Q: What does r2SCAN meta-GGA give for tetragonal NaCdZnAlS4 (space group I-4, tetragonal)?
A: The volume is 22 Å³/atom.

Q: What does rev-vdW-DF2 give for 3R-MoS2 (space group R3m, rhombohedral) (ε_biax = -1.6% in the (0001) plane)?
A: The strain normal to the (0001) plane is 1.012 %.

Q: What does r²SCAN and r²SCAN+rVV10 give for Mg2HgZn2Se5 (space group I-4m2)?
A: The highest polar longitudinal frequency is 349 cm-1.

Q: What does HSE06 hybrid DFT give for Li2TiN2 (space group Ibca)?
A: The calculated least direct gap is 2.81 eV.

Q: What does r2SCAN meta-GGA give for orthorhombic BaSrAg3 (space group Cmcm, orthorhombic) (remark: metallic, and in good metals electrons carry most of the heat)?
A: The bulk over shear modulus is 2.18, the longitudinal sound speed is 3.01 km/s, the transverse sound speed is 1.61 km/s, the mean sound speed is 1.79 km/s, the Debye temperature is 171 K and the minimum lattice thermal conductivity is 0.35 W/(m K).

Q: What does Boltzmann equation in PET-MAD, on a structure that the potential relaxed and DFT didn't give for tetragonal Zn2SnAs2I2 (space group P-4m2, tetragonal) (temperature: 300)?
A: The share of the lattice thermal conductivity that is tunnelling between modes at 300 K by the Boltzmann equation in a learned potential is 1.42 %, the share of the heat-carrying phonons' scattering that is by four-phonon collisions at 300 K by the Boltzmann equation in a learned potential is 17.8 %, the free path beyond which half of the heat is carried at 300 K by the Boltzmann equation in a learned potential is 46.3 nm, the lattice thermal conductivity along a at 300 K by the Boltzmann equation in a learned potential is 7.09 W/(m K), the lattice thermal conductivity along b at 300 K by the Boltzmann equation in a learned potential is 7.09 W/(m K) and the lattice thermal conductivity along c at 300 K by the Boltzmann equation in a learned potential is 0.41 W/(m K).

Q: What does r²SCAN with HSE06 band edges give for Ti at the Nb position (TiNb) in monoclinic GaNbO4 (space group C2/m, monoclinic)?
A: The unpaired electrons (charge +2) is 1, the unpaired electrons (charge +1) is 0.00, the unpaired electrons (charge 0) is 1 and the unpaired electrons (charge -1) is 0.00.

Task: estimate the r²SCAN with HSE06's shift result for SnGaWZnOx glass (Sn:Ga:W:Zn = 52:20:19:9) (remark: a learned potential made the glass).
Answer: calculated Tauc gap 3.433 eV and refractive index at 633 nm 2.021

Q: What does r²SCAN+rVV10 give for 1T-PtSe2 (space group P-3m1, trigonal) (remark: may be too low, without LO-TO splitting)?
A: The highest phonon frequency is 234 cm-1.

Task: estimate the HSE06+SOC result for valence-band holes in cubic Zr3SnO8 (space group P-43m, cubic).
Answer: highest power factor over relaxation time (300 K) 42 ×10¹⁰ W/(m K² s), highest power factor over relaxation time (600 K) 59 ×10¹⁰ W/(m K² s) and highest power factor over relaxation time (900 K) 66 ×10¹⁰ W/(m K² s)

Q: What does r2SCAN meta-GGA give for orthorhombic Zn3CrN4 (space group Pmn21, orthorhombic)?
A: The rms displacement at 298 K (N, a) is 0.073 Å, the rms displacement at 298 K (N, b) is 0.073 Å and the rms displacement at 298 K (N, c) is 0.072 Å.

Q: What does HSE06 hybrid DFT give for monoclinic MgZn3Al4B4O16 (space group Pm, monoclinic)?
A: The calculated least direct gap is 6.63 eV.